DFT results

AlB2-type CaSi2 (P6/mmm) | r2SCAN | ΔH_f -0.33 eV per atom [measured: CaSi2 (R-3m): formation enthalpy -0.52181 eV/atom]
hexagonal LiY2Al3 (P63/mmc, hexagonal) | r2SCAN | ΔH_f -0.43 eV per atom
hexagonal GaTe (P63/mmc, hexagonal) | optB86b-vdW (remark: doubtful: it includes the strain energy of another functional's geometry) | ΔH_f -0.32 eV per atom [measured: GaTe (C2/m): formation enthalpy -0.40421 eV/atom (298 K, calorimetry)]
monoclinic CaSeBr (P21/c, monoclinic) | vdW-DF-cx | ΔH_f -1.71 eV per atom